Calculated properties

| Crystal | Symmetry | Case | Functional | Remark | Result |
|---|---|---|---|---|---|
| monoclinic Ba2Pd(PO4)2 | C2/m | CB electrons | HSE06 + spin-orbit coupling | - | Seebeck coefficient S at T = 300 K and doping concentration 1e+18 cm⁻³ -720 μV/K; Seebeck coefficient S at T = 300 K and doping concentration 1e+19 cm⁻³ -522 μV/K; Seebeck coefficient S at T = 300 K and doping concentration 1e+20 cm⁻³ -322 μV/K; Seebeck coefficient S at T = 300 K and doping concentration 1e+21 cm⁻³ -111 μV/K |
| monoclinic ordered Sc0.125Al0.875N | Cm | CB electrons | HSE06 + spin-orbit coupling | - | Seebeck coefficient S at T = 300 K and doping concentration 1e+18 cm⁻³ -340 μV/K; Seebeck coefficient S at T = 300 K and doping concentration 1e+19 cm⁻³ -158 μV/K; Seebeck coefficient S at T = 300 K and doping concentration 1e+20 cm⁻³ -43 μV/K |
| rhombohedral scandium(III) chloride | R-3 | holes | HSE06 + spin-orbit coupling | - | Seebeck coefficient S at T = 300 K and doping concentration 1e+18 cm⁻³ 616 μV/K; Seebeck coefficient S at T = 300 K and doping concentration 1e+19 cm⁻³ 418 μV/K; Seebeck coefficient S at T = 300 K and doping concentration 1e+20 cm⁻³ 224 μV/K; Seebeck coefficient S at T = 300 K and doping concentration 1e+21 cm⁻³ 70 μV/K |
| TaP | I41md | holes | HSE06 + spin-orbit coupling | - | Seebeck coefficient S at T = 300 K and doping concentration 1e+18 cm⁻³ 1 μV/K; Seebeck coefficient S at T = 300 K and doping concentration 1e+19 cm⁻³ 10 μV/K; Seebeck coefficient S at T = 300 K and doping concentration 1e+20 cm⁻³ 53 μV/K; Seebeck coefficient S at T = 300 K and doping concentration 1e+21 cm⁻³ 23 μV/K |
| La2GeWO8 | I-4 | electrons | r2SCAN + spin-orbit coupling | - | Seebeck coefficient S at T = 300 K and doping concentration 1e+18 cm⁻³ -672 μV/K; Seebeck coefficient S at T = 300 K and doping concentration 1e+19 cm⁻³ -473 μV/K; Seebeck coefficient S at T = 300 K and doping concentration 1e+20 cm⁻³ -275 μV/K; Seebeck coefficient S at T = 300 K and doping concentration 1e+21 cm⁻³ -86 μV/K |
| monoclinic Y2SnSe4 | C2/m | holes | r2SCAN + spin-orbit coupling | The undoped crystal's own electrons and holes change the coefficient by 10 μV/K or more up to 10¹⁸ per cm³ at 900 K, and the second set's often at heavier doping and lower temperature too. Those values hang on the gap, and on giving electrons and holes the same relaxation time. r2SCAN usually makes a gap too narrow. HSE06 gives these bands a gap of 1.20 eV | Seebeck coefficient S at T = 300 K and doping concentration 1e+18 cm⁻³ 435 μV/K; Seebeck coefficient S at T = 300 K and doping concentration 1e+19 cm⁻³ 242 μV/K; Seebeck coefficient S at T = 300 K and doping concentration 1e+20 cm⁻³ 87 μV/K; Seebeck coefficient S at T = 300 K and doping concentration 1e+21 cm⁻³ 26 μV/K |
| rhombohedral barium hexafluoroplumbate | R-3 | holes | r2SCAN + spin-orbit coupling | The holes are so heavy that they may hop rather than move in bands, which the calculation assumes | Seebeck coefficient S at T = 300 K and doping concentration 1e+18 cm⁻³ 862 μV/K; Seebeck coefficient S at T = 300 K and doping concentration 1e+19 cm⁻³ 664 μV/K; Seebeck coefficient S at T = 300 K and doping concentration 1e+20 cm⁻³ 466 μV/K; Seebeck coefficient S at T = 300 K and doping concentration 1e+21 cm⁻³ 269 μV/K |
| tetragonal Ca3ZnON2 | P4/mmm | holes | r2SCAN + spin-orbit coupling | The undoped crystal's own electrons and holes change the coefficient by 10 μV/K or more up to 10¹⁹ per cm³ at 900 K, and the second set's often at heavier doping and lower temperature too. Those values hang on the gap, and on giving electrons and holes the same relaxation time. r2SCAN usually makes a gap too narrow. HSE06 gives these bands a gap of 1.47 eV | Seebeck coefficient S at T = 300 K and doping concentration 1e+18 cm⁻³ 556 μV/K; Seebeck coefficient S at T = 300 K and doping concentration 1e+19 cm⁻³ 361 μV/K; Seebeck coefficient S at T = 300 K and doping concentration 1e+20 cm⁻³ 183 μV/K; Seebeck coefficient S at T = 300 K and doping concentration 1e+21 cm⁻³ 48 μV/K |
| hexagonal silver monofluoride | P63/mmc | CB electrons | HSE06 + spin-orbit coupling | - | Seebeck coefficient S at T = 300 K and doping concentration 1e+18 cm⁻³ -386 μV/K; Seebeck coefficient S at T = 300 K and doping concentration 1e+19 cm⁻³ -198 μV/K; Seebeck coefficient S at T = 300 K and doping concentration 1e+20 cm⁻³ -61 μV/K |
| Ag2CdZn3Ga2S8 | P1 | electrons | r2SCAN + spin-orbit coupling | - | Seebeck coefficient S at T = 300 K and doping concentration 1e+18 cm⁻³ -282 μV/K; Seebeck coefficient S at T = 300 K and doping concentration 1e+19 cm⁻³ -112 μV/K; Seebeck coefficient S at T = 300 K and doping concentration 1e+20 cm⁻³ -30 μV/K |
| tetragonal AgCuZnSnTe4 | I-4 | CB electrons | r2SCAN + spin-orbit coupling | The undoped crystal's own electrons and holes change the coefficient by 10 μV/K or more up to 10¹⁹ per cm³ at 300 K, up to 10²⁰ at 600 K and up to 10²⁰ at 900 K, and the second set's often at heavier doping and lower temperature too. Those values hang on the overlap, and on giving electrons and holes the same relaxation time. r2SCAN can close a real gap. HSE06 gives these bands a gap of 0.24 eV | Seebeck coefficient S at T = 300 K and doping concentration 1e+18 cm⁻³ -18 μV/K; Seebeck coefficient S at T = 300 K and doping concentration 1e+19 cm⁻³ -25 μV/K; Seebeck coefficient S at T = 300 K and doping concentration 1e+20 cm⁻³ -54 μV/K; Seebeck coefficient S at T = 300 K and doping concentration 1e+21 cm⁻³ -23 μV/K |
| tetragonal potassium azide | - | holes | HSE06 + spin-orbit coupling | - | Seebeck coefficient S at T = 300 K and doping concentration 1e+18 cm⁻³ 607 μV/K; Seebeck coefficient S at T = 300 K and doping concentration 1e+19 cm⁻³ 409 μV/K; Seebeck coefficient S at T = 300 K and doping concentration 1e+20 cm⁻³ 221 μV/K; Seebeck coefficient S at T = 300 K and doping concentration 1e+21 cm⁻³ 85 μV/K |
| AgIn3P2Se2 | P-4m2 | electrons | HSE06 + spin-orbit coupling | - | Seebeck coefficient S at T = 300 K and doping concentration 1e+18 cm⁻³ -196 μV/K; Seebeck coefficient S at T = 300 K and doping concentration 1e+19 cm⁻³ -64 μV/K |
| jeremejevite (Al6(BO3)5F3) | - | CB electrons | HSE06 + spin-orbit coupling | - | Seebeck coefficient S at T = 300 K and doping concentration 1e+18 cm⁻³ -422 μV/K; Seebeck coefficient S at T = 300 K and doping concentration 1e+19 cm⁻³ -230 μV/K; Seebeck coefficient S at T = 300 K and doping concentration 1e+20 cm⁻³ -78 μV/K |
| tetragonal magnesium germanium nitride | I-42d | CB electrons | HSE06 + spin-orbit coupling | - | Seebeck coefficient S at T = 300 K and doping concentration 1e+18 cm⁻³ -318 μV/K; Seebeck coefficient S at T = 300 K and doping concentration 1e+19 cm⁻³ -140 μV/K; Seebeck coefficient S at T = 300 K and doping concentration 1e+20 cm⁻³ -37 μV/K |
| rhombohedral Mg2ScSbO6 | R3 | CB electrons | HSE06 + spin-orbit coupling | - | Seebeck coefficient S at T = 300 K and doping concentration 1e+18 cm⁻³ -400 μV/K; Seebeck coefficient S at T = 300 K and doping concentration 1e+19 cm⁻³ -210 μV/K; Seebeck coefficient S at T = 300 K and doping concentration 1e+20 cm⁻³ -67 μV/K; Seebeck coefficient S at T = 300 K and doping concentration 1e+21 cm⁻³ -47 μV/K |
| AlAsO4 | P3121 | holes | r2SCAN + spin-orbit coupling | The holes are so heavy that they may hop rather than move in bands, which the calculation assumes | Seebeck coefficient S at T = 300 K and doping concentration 1e+18 cm⁻³ 793 μV/K; Seebeck coefficient S at T = 300 K and doping concentration 1e+19 cm⁻³ 595 μV/K; Seebeck coefficient S at T = 300 K and doping concentration 1e+20 cm⁻³ 396 μV/K; Seebeck coefficient S at T = 300 K and doping concentration 1e+21 cm⁻³ 198 μV/K |
| MgZnS2 | P-4m2 | holes | HSE06 + spin-orbit coupling | - | Seebeck coefficient S at T = 300 K and doping concentration 1e+18 cm⁻³ 620 μV/K; Seebeck coefficient S at T = 300 K and doping concentration 1e+19 cm⁻³ 423 μV/K; Seebeck coefficient S at T = 300 K and doping concentration 1e+20 cm⁻³ 237 μV/K; Seebeck coefficient S at T = 300 K and doping concentration 1e+21 cm⁻³ 93 μV/K |
| FeSi-type OsSi | P213 | holes | r2SCAN + spin-orbit coupling | The undoped crystal's own electrons and holes change the coefficient by 10 μV/K or more up to 10¹⁸ per cm³ at 300 K, up to 10²⁰ at 600 K and up to 10²⁰ at 900 K, and the second set's often at heavier doping and lower temperature too. Those values hang on the gap, and on giving electrons and holes the same relaxation time. HSE06 gives these bands a gap of 0.77 eV | Seebeck coefficient S at T = 300 K and doping concentration 1e+18 cm⁻³ 460 μV/K; Seebeck coefficient S at T = 300 K and doping concentration 1e+19 cm⁻³ 383 μV/K; Seebeck coefficient S at T = 300 K and doping concentration 1e+20 cm⁻³ 196 μV/K; Seebeck coefficient S at T = 300 K and doping concentration 1e+21 cm⁻³ 58 μV/K |
| triclinic CeHf3O8 | P-1 | CB electrons | HSE06 + spin-orbit coupling | The electrons are so heavy that they may hop rather than move in bands, which the calculation assumes | Seebeck coefficient S at T = 300 K and doping concentration 1e+18 cm⁻³ -850 μV/K; Seebeck coefficient S at T = 300 K and doping concentration 1e+19 cm⁻³ -652 μV/K; Seebeck coefficient S at T = 300 K and doping concentration 1e+20 cm⁻³ -453 μV/K; Seebeck coefficient S at T = 300 K and doping concentration 1e+21 cm⁻³ -254 μV/K |
| rhombohedral Rb3Au3Sb2 | R-3m | CB electrons | r2SCAN + spin-orbit coupling | - | Seebeck coefficient S at T = 300 K and doping concentration 1e+18 cm⁻³ -371 μV/K; Seebeck coefficient S at T = 300 K and doping concentration 1e+19 cm⁻³ -184 μV/K; Seebeck coefficient S at T = 300 K and doping concentration 1e+20 cm⁻³ -69 μV/K; Seebeck coefficient S at T = 300 K and doping concentration 1e+21 cm⁻³ -42 μV/K |
| chalcopyrite copper indium sulfide | I-42d | holes | r2SCAN + spin-orbit coupling | The undoped crystal's own electrons and holes change the coefficient by 10 μV/K or more up to 10¹⁹ per cm³ at 600 K and up to 10²⁰ at 900 K, and the second set's often at heavier doping and lower temperature too. Those values, of which some even have their sign reversed, hang on the gap, and on giving electrons and holes the same relaxation time. r2SCAN usually makes a gap too narrow. HSE06 gives these bands a gap of 1.19 eV | Seebeck coefficient S at T = 300 K and doping concentration 1e+18 cm⁻³ 600 μV/K; Seebeck coefficient S at T = 300 K and doping concentration 1e+19 cm⁻³ 406 μV/K; Seebeck coefficient S at T = 300 K and doping concentration 1e+20 cm⁻³ 226 μV/K; Seebeck coefficient S at T = 300 K and doping concentration 1e+21 cm⁻³ 80 μV/K |
| rhombohedral LaBiO3 | R-3 | CB electrons | r2SCAN + spin-orbit coupling | - | Seebeck coefficient S at T = 300 K and doping concentration 1e+18 cm⁻³ -503 μV/K; Seebeck coefficient S at T = 300 K and doping concentration 1e+19 cm⁻³ -307 μV/K; Seebeck coefficient S at T = 300 K and doping concentration 1e+20 cm⁻³ -134 μV/K; Seebeck coefficient S at T = 300 K and doping concentration 1e+21 cm⁻³ -70 μV/K |
| SrTa2O6 | C2/m | electrons | HSE06 + spin-orbit coupling | - | Seebeck coefficient S at T = 300 K and doping concentration 1e+18 cm⁻³ -560 μV/K; Seebeck coefficient S at T = 300 K and doping concentration 1e+19 cm⁻³ -364 μV/K; Seebeck coefficient S at T = 300 K and doping concentration 1e+20 cm⁻³ -179 μV/K; Seebeck coefficient S at T = 300 K and doping concentration 1e+21 cm⁻³ -83 μV/K |